| Compound | Symmetry | Method | Remark | Result |
|---|---|---|---|---|
| Fe₄Co₃Mn | No. 65 | DFT-PBEsol | another spin order may be lower | magnetic moment per formula unit 17.61 μB |
| RbBa₅Nb₂Te₁₀ | No. 97 | DFT-r2SCAN | the magnetic order is undecided | M_tot 1.00 μB per formula unit |
| MgIn2GeN4 | I-42m | DFT-HSE06 | - | net magnetic moment 0.00 μB/formula unit |
| MgZr5 | R-3m | DFT-r2SCAN | - | magnetic moment 0.00 μB/formula unit |
| Rb₄CuAuC₄ | No. 166 | DFT-HSE06 | - | total magnetic moment 0.00 μB per formula unit |
| Au₄Ni₃ | No. 8 | DFT-r2SCAN | another spin order may be lower | total spin moment per formula unit 1.72 μB |
| MgBe₂Se₃ | No. 36 | r2SCAN+rVV10 | - | magnetic moment per formula unit 0.00 μB |
| Sc5Pd9ZnSn4 | I-4 | DFT-r2SCAN | - | net moment per formula unit 0.00 μB |
| WVSe₂Te₂ | No. 156 | rev-vdW-DF2 | another spin order may be lower | total magnetic moment 0.83 μB per formula unit |
| MnCo₃Si₄ | No. 146 | DFT-r2SCAN | - | total magnetic moment 2.01 μB/formula unit |
| Bi₈Se₃ | No. 166 | rev-vdW-DF2 | - | magnetic moment 0.00 μB per formula unit |
| CaHf₂S₄ | No. 10 | r2SCAN+rVV10 | - | magnetic moment per formula unit 0.00 μB |
| Ni2PtF8 | C2/m | HLE16 | not the ground state | net magnetic moment 4.00 μB/formula unit |
| Heusler HfCo2Sn | Fm-3m | rSCAN | - | total magnetic moment 2.00 μB/formula unit |
| manganese phosphorus trisulfide (MnPS₃) | No. 12 | HSEsol | in its own antiferromagnetic order | magnetic moment per formula unit 0.00 μB |
| Rh₄Ge₃Bi | No. 146 | r2SCAN+rVV10 | - | total spin moment 0.00 μB/formula unit |
| GdPd₂Ga₃ | No. 191 | SOGGA | other calculations of this phase find no net moment | total magnetic moment per formula unit 7.03 μB |
| CsFeO₂ | No. 29 | DFT-HSE06 | - | total magnetic moment 0.00 μB per formula unit |
| Na₃MoBr₈ | No. 21 | r2SCAN+U+rVV10 | - | magnetic moment 1.00 μB/formula unit |
| VPd₆Te₂ | No. 107 | DFT-r2SCAN | - | total magnetic moment 0.00 μB per formula unit |
| NpTe₂ | No. 129 | DFT-HSE06 | - | magnetic moment per formula unit 4.01 μB |
| Cs₂Cu₃ScF₁₂ | No. 12 | DFT-r2SCAN | - | magnetic moment per formula unit 2.00 μB |
| CeBi2O4Te | P4/mmm | r2SCAN+U | - | total spin moment 0.1 μB per formula unit |
| fluorite calcium fluoride | - | DFT-r2SCAN | - | total spin moment per formula unit 0.00 μB |
| Zr₂₀Co₆As₂₁ | No. 164 | DFT-r2SCAN | the magnetic order is undecided | magnetic moment per formula unit 1.49 μB |
| CoIn₈ | No. 189 | DFT-r2SCAN | the magnetic order is undecided | total magnetic moment per formula unit 0.00 μB |
| alpha-manganese telluride | No. 194 | DFT-r2SCAN | - | total magnetic moment per formula unit 0.00 μB |
| wurtzite indium nitride | - | r2SCAN+rVV10 | - | magnetic moment per formula unit 0.00 μB |
| MnNi3Sn2 | P-3m1 | DFT-r2SCAN | - | net magnetic moment 0.00 μB per formula unit |
| CuFeCl₃I | No. 1 | DFT (LDA) | not the ground state | magnetic moment per formula unit 5.01 μB |
| perovskite thallium manganese fluoride | - | DFT-PBE | - | total spin moment per formula unit 0.00 μB |
| K₅ScO₄ | No. 59 | r2SCAN+rVV10 | - | magnetic moment 0.00 μB per formula unit |